DFT results

When H$_6$S$_2$IBr (R3m, rhombohedral) is calculated with HSE06+D3, the unit-cell volume (hexagonal axes) is 524.8 Å³ and the number of atoms in the cell is 30.

We ran MS2 on rock-salt strontium monoxide and found that its volume of the unit cell is 137.0 Å³, its number of atoms in the cell is 8 and its volume per atom is 17.13 Å³.

When double perovskite tricalcium tungstate is calculated with DFT-PBEsol, the volume of the conventional unit cell is 255.1 Å³ and the number of formula units Z is 2.

When Hf$_3$TiO$_8$ (hafnium titanium oxide) (Cmmm, orthorhombic) is calculated with SevenNet-0 (machine-learned potential), the cell volume V is 292.9 Å³ and the number of formula units Z is 2.

We ran r2SCAN+rVV10 on CsKCuSb (cesium potassium copper antimonide) (Cmcm, orthorhombic) and found that its unit cell volume (16 atoms) is 554.6 Å³.

We ran DFT-PBE on LuCuNiGe$_2$ (lutetium copper nickel germanide) (P4/nmm, tetragonal) and found that its unit cell volume (10 atoms) is 163.1 Å³ and its volume per atom is 16.31 Å³.

When ordered Cs$_{1.5}$Rb$_{0.5}$LiInCl$_{6}$ (R3m, no. 160) is calculated with DFT-PBEsol, the unit cell volume (hexagonal axes) is 1625 Å³ and the number of atoms in the cell is 60.

We ran r2SCAN+rVV10 on Mg$_5$Po$_3$Te$_2$ (Cmc2$_1$, orthorhombic) and found that its conventional cell volume (Z = 4) is 1406 Å³ and its volume per atom is 35.15 Å³.

We ran WC on Sr$_2$CoNiO$_5$ (strontium cobalt nickel oxide) (P4/mmm, tetragonal) and found that its unit cell volume is 107.1 Å³ and its number of atoms in the cell is 9.

When BiNiSe (bismuth nickel selenide) (P2$_1$3, cubic) is calculated with r2SCAN+rVV10, the unit-cell volume is 237.6 Å³ and the number of formula units Z is 4.

When In$_4$Al$_2$P$_3$Sb$_2$As (Cm, monoclinic) is calculated with DFT-PBEsol, the cell volume V is 640.6 Å³ and the number of atoms in the cell is 24.

When Ca8La8Fe8Sn7AsO48 (P1) is calculated with r2SCAN+U, the cell volume (Z = 1) is 988.8 Å³.

When intermetallic Sr$_2$CoIrIn$_4$ (Amm2, orthorhombic) is calculated with r2SCAN+rVV10, the unit cell volume is 374.4 Å³, the number of atoms in the cell is 16 and the volume per atom is 23.40 Å³.

We ran r2SCAN+rVV10 on cubic zirconium oxide and found that its unit cell volume is 131.0 Å³, its number of formula units Z is 4 and its volume per atom is 10.92 Å³.

When CaBe(CO$_3$)$_2$ (C2/c, monoclinic) is calculated with DFT (r2SCAN), the unit cell volume (40 atoms) is 406.4 Å³.

We ran DFT (r2SCAN) on intermetallic Ta$_5$Ga$_6$ (Cmmm, orthorhombic) and found that its cell volume V is 355.4 Å³, its number of formula units Z is 2 and its volume per atom is 16.16 Å³.

We ran DFT (r2SCAN) on NaNCO (R$\bar{3}$, rhombohedral) and found that its unit cell volume (hexagonal axes) is 1281 Å³, its number of atoms in the cell is 72 and its volume per atom is 17.79 Å³.

We ran DFT (r2SCAN) on Ga$_3$AlO$_3$ (gallium aluminum oxide) (C2/m, monoclinic) and found that its volume of the unit cell is 1730 Å³ and its number of formula units Z is 20.

We ran DFT-PBEsol on intermetallic HfZrTc$_4$ (F$\bar{4}$3m, cubic) and found that its unit cell volume is 396.5 Å³, its number of formula units Z is 4 and its volume per atom is 16.52 Å³.

When MoPt$_2$Ge$_2$Si (Pmc2$_1$, orthorhombic) is calculated with DFT (r2SCAN), the conventional cell volume (12 atoms) is 185.9 Å³.

When Sr$_2$GeVO$_6$ (P$\bar{3}$m1, trigonal) is calculated with SevenNet-l3i5 (machine-learned potential), the volume of the conventional unit cell is 134.1 Å³, the number of atoms in the cell is 10 and the volume per atom is 13.41 Å³.

When ε-tantalum(III) nitride (P$\bar{6}$2m, hexagonal) is calculated with DFT (r2SCAN), the cell volume (6 atoms) is 68.47 Å³.

When KCa$_2$YO$_4$ (potassium calcium yttrium oxide) (Cm, monoclinic) is calculated with r2SCAN+rVV10, the volume of the conventional unit cell is 232.8 Å³, the number of formula units Z is 2 and the volume per atom is 14.55 Å³.

We ran PET-OMat-S (machine-learned potential) on NiSn4 (Ccce) and found that its unit-cell volume is 467.1 Å³, its number of formula units Z is 4 and its volume per atom is 23.36 Å³.